{"formula": "La6CoO12", "sg": "R-3", "xc": "r2SCAN+rVV10", "net magnetic moment [μB per formula unit]": 3.00}
{"formula": "Ca3 K4 La1 Mn8 Sb4 Sn4", "sg": "P4mm, No. 99", "xc": "r2SCAN meta-GGA", "remark": "the magnetic order is undecided", "magnetic moment per formula unit [μB]": 0.66}
{"formula": "Cd2 I1 P3", "sg": "C2/c, No. 15", "xc": "r2SCAN meta-GGA", "total magnetic moment per formula unit [μB]": 0.00}
{"formula": "Cd1 Co1 F4", "sg": "Cmmm, No. 65", "xc": "RPBE", "remark": "another spin order may be lower", "total magnetic moment [μB/formula unit]": 3.0}
{"formula": "Au5 Mn1", "sg": "Cmmm, No. 65", "xc": "HISS", "remark": "other calculations of this phase find no net moment", "total magnetic moment per formula unit [μB]": 4.78}
{"formula": "La2PtP2", "sg": "P63/mmc", "xc": "r2SCAN meta-GGA", "net magnetic moment [μB per formula unit]": 0.00}
{"formula": "Fe2SiSe", "sg": "Cmcm", "xc": "HSE06 hybrid DFT", "remark": "another spin order may be lower", "magnetic moment [μB per formula unit]": 5.10}
{"formula": "C4 N4 Pt1 Zn1", "sg": "P42/mcm, No. 132", "xc": "r2SCAN meta-GGA", "magnetic moment per formula unit [μB]": 0.00}
{"formula": "Co2 Mn2 O8 Sr1", "sg": "R-3, No. 148", "xc": "PBE+U", "total magnetic moment [μB per formula unit]": 0.00}
{"formula": "Co1 Pt2 W1", "sg": "Cmcm, No. 63", "xc": "r2SCAN+rVV10", "remark": "another spin order may be lower", "total magnetic moment [μB/formula unit]": 1.99}
{"formula": "Nb3 Se4", "sg": "P63/m, No. 176", "xc": "r2SCAN meta-GGA", "total moment μ_tot [μB per formula unit]": 0.00}
{"formula": "Ca3 S4 Sn1", "sg": "Pm-3m, No. 221", "xc": "r2SCAN meta-GGA", "total spin moment [μB/formula unit]": 0.00}
{"formula": "MnNi3C", "sg": "Pm-3m", "xc": "r2SCAN meta-GGA", "total spin moment per formula unit [μB]": 5.71}
{"formula": "Co1 Fe2 Pd1", "sg": "P4mm, No. 99", "xc": "DFT (PBE)", "remark": "another spin order may be lower", "total magnetic moment per formula unit [μB]": 7.66}
{"formula": "Li1 Mn1 Rb1 Se2", "sg": "I-4m2, No. 119", "xc": "r2SCAN+rVV10", "total magnetic moment per formula unit [μB]": 0.00}
{"formula": "alpha-PbSnF4", "xc": "r2SCAN meta-GGA", "magnetic moment [μB/formula unit]": 0.00}